Computed values

compound & symmetry & system & method & result \\
\hline
GaIn$_3$N$_7$Sc$_3$ & R3m & under biaxial strain of +0.5% in the (0001) plane & PBEsol & lowest optical phonon frequency at Γ (imaginary shown as negative) 65.01 1/cm \\
F$_6$FrMgV & Imma & - & r2SCAN+U & convex hull distance ΔE$_{hull}$ 0.0 meV per atom; mass per unit volume 4.87 g/cc; ΔE$_f$ with SOC -3.443 eV per atom \\